Calculated properties

Ca2RuPtO6 in C2/m; LDA; net magnetic moment 0.16 μB per atom
La3Ga5SnO14 in #150, missing O atom, on the 6g position, fractional coordinates 0.08, 0.23, 0.76; r²SCAN with HSE06 band edges (remark: further charges may be stable; By its imaginary polar vibration the perfect crystal would distort at 0 K, and these numbers are for the undistorted form); emission width at 300 K (hole capture at charge 0) 0.67 eV
Tl3VSe4 in I-43m, holes; HSE06 + spin-orbit coupling; highest power factor over relaxation time (300 K) 37 ×10¹⁰ W/(m K² s); highest power factor over relaxation time (600 K) 60 ×10¹⁰ W/(m K² s); highest power factor over relaxation time (900 K) 74 ×10¹⁰ W/(m K² s)
α-quartz SiO2 in P3221, Hf on Si's site next to interstitial Li; PBE0; binding energy (positive if they attract) (Hf_Si(0) + Li_i(+1) → Hf_Si–Li_i(+1)) 0.10 eV
La3SbAsN in #11; r²SCAN+rVV10; mean Bader charge (La) 1.68 e; mean Bader charge (Sb) -1.70 e; mean Bader charge (As) -1.69 e; mean Bader charge (N) -1.66 e
CuSe2Cl in #14; r²SCAN + spin-orbit coupling (remark: The undoped crystal's own electrons and holes change the coefficient by 10 μV/K or more up to 10¹⁸ per cm³ at 600 K and up to 10¹⁹ at 900 K, and the second set's often at heavier doping and lower temperature too. Those values, of which some even have their sign reversed, hang on the gap, and on giving electrons and holes the same relaxation time. r2SCAN usually makes a gap too narrow); undoped Seebeck coefficient with scattering by density of states (600 K) -515 μV/K; undoped Seebeck coefficient with scattering by density of states (900 K) -356 μV/K
Ag2SnTe3 in Imm2; HSE06; calculated band gap with spin-orbit coupling 0.00 eV [experiment: Ag2SnTe3 (phase not stated): band gap 0.08 eV (thermal gap, transport)]
MgAu3Zn4 in #71; r2SCAN; shear modulus 22.9 GPa; Young's modulus 64.2 GPa; Poisson ratio 0.40; density 11.6 g/cm³; hydrostatic bulk modulus 105 GPa; universal anisotropy index 6.8
(11-2) Lu5Ru2O12 surface in #12, outermost layer O, subsurface RuO4, from the bulk band edges; r2SCAN; surface electron affinity 4.87 eV
In4ZrTe4 in #2, uniaxial strain ∥ [001]: +2%; N12; volume 30.6 Å³ per atom
c-In2O3, S atom occupying an O lattice site; HSE06 (remark: further charges may be stable); transition level above valence band (+4/+2) 1.14 eV; transition level below conduction band (+4/+2) 1.45 eV; transition level above valence band (+2/0) 1.54 eV; transition level below conduction band (+2/0) 1.06 eV
HfZrO4 in Pc, Ga on Hf's site next to interstitial H, an ordered alloy; HSE06; net spin moment (charge +1) 1 μB; net spin moment (charge 0) 0 μB; net spin moment (charge -2) 0 μB
Ga2GeTe in #122, carriers: holes; HSE06; hole mass in HSE06, in the lightest direction 0.28 mₑ; hole mass in HSE06, in the heaviest direction 0.37 mₑ; assured density-of-states mass of the holes in HSE06 0.28 mₑ; complexity factor of the holes in HSE06 0.9; assured complexity factor of the holes in HSE06 0.9; least vertical distance from the holes' band to the next, near its edge, in HSE06 0.07 eV
Ag2CdGeTe2Se2 in #5, Sb atom occupying a Ge lattice site, at the allowed chemical potentials that minimize its formation energy; r²SCAN+rVV10 with HSE06 band edges; formation energy with Fermi level at valence band top (charge +1) 0.64 eV; formation energy with Fermi level at valence band top (charge 0) 1.13 eV; formation energy with Fermi level at valence band top (charge -1) 1.97 eV
Pd4Cu3As in #139; r2SCAN; resistivity times mean free path along worst axis 16.5 ×10⁻¹⁶ Ω m²
(11-20) LaYZn2In2 surface in #164, film thickness 9.3 Å; HSE06; calculated band gap 0.00 eV